First-principles data

When perovskite YVO3 (Pnma, No. 62) (start: r²SCAN) is calculated with spin-polarised G₀W₀@r2SCAN (with PBEsol+U's spin-orbit coupling added), the CBM spin splitting (G0W0+SOC, r²SCAN starting point) is 0.83 eV and the position of the lowest empty d state relative to the CBM from r²SCAN-based G₀W₀ with spin-orbit coupling is 0.00 eV.